Calculated properties

r2SCAN+rVV10 gives orthorhombic BaBiF$_6$ in No. 21 a unit cell volume of 501.4 Å³ and a number of atoms in the cell of 32. GGA-PBEsol gives monoclinic BaSnS$_2$ in No. 14 a unit-cell volume of 451.2 Å³ and a number of atoms in the cell of 16.